{"formula": "C18H8Ag3N3O3", "sg": "C2/c", "xc": "r2SCAN+rVV10", "average Bader charge of Ag [e]": 0.57, "average Bader charge of C [e]": 0.05, "average Bader charge of O [e]": -0.57, "average Bader charge of N [e]": -0.58}
{"formula": "HfZnGe", "sg": "I4/mmm", "xc": "r2SCAN", "average Bader charge of Hf [e]": 1.47, "average Bader charge of Zn [e]": -0.09, "average Bader charge of Ge [e]": -1.39}
{"formula": "Li2Ba2SbP", "sg": "P-6m2", "xc": "r2SCAN+rVV10", "average Bader charge of Li [e]": 0.85, "average Bader charge of Ba [e]": 1.28, "average Bader charge of Sb [e]": -2.12, "average Bader charge of P [e]": -2.15}
{"formula": "Rb2KCeF6", "sg": "P21/c", "xc": "r2SCAN+U", "average Bader charge of Rb [e]": 0.91, "average Bader charge of K [e]": 0.89, "average Bader charge of Ce [e]": 2.28, "average Bader charge of F [e]": -0.83}
{"formula": "Cs2Li2ZrTe4", "sg": "C222", "xc": "r2SCAN+rVV10", "average Bader charge of Cs [e]": 0.79, "average Bader charge of Li [e]": 0.87, "average Bader charge of Zr [e]": 1.68, "average Bader charge of Te [e]": -1.25}
{"formula": "K3BS3O12", "sg": "Ibca", "xc": "r2SCAN", "average Bader charge of K [e]": 0.91, "average Bader charge of B [e]": 2.46, "average Bader charge of S [e]": 4.04, "average Bader charge of O [e]": -1.44}
{"formula": "Sr2RhGa2", "sg": "C2/m", "xc": "r2SCAN", "average Bader charge of Sr [e]": 1.29, "average Bader charge of Rh [e]": -1.31, "average Bader charge of Ga [e]": -0.64}
{"formula": "YCo2Si4", "sg": "Pnma", "xc": "r2SCAN", "average Bader charge of Y [e]": 1.58, "average Bader charge of Co [e]": -0.89, "average Bader charge of Si [e]": 0.05}
{"formula": "beta-Nb2N", "sg": "P-31m", "xc": "r2SCAN", "average Bader charge of Nb [e]": 0.89, "average Bader charge of N [e]": -1.77}
{"formula": "Ni2Pt2GeSi", "sg": "P4mm", "xc": "r2SCAN", "average Bader charge of Ni [e]": -0.11, "average Bader charge of Pt [e]": -0.60, "average Bader charge of Ge [e]": 0.42, "average Bader charge of Si [e]": 1.00}
{"formula": "Th2Mn12P7", "sg": "P-6", "xc": "r2SCAN", "average Bader charge of Th [e]": 1.70, "average Bader charge of Mn [e]": 0.56, "average Bader charge of P [e]": -1.45}
{"formula": "CoNi", "sg": "P-3m1", "xc": "r2SCAN", "average Bader charge of Co [e]": 0.07, "average Bader charge of Ni [e]": -0.07}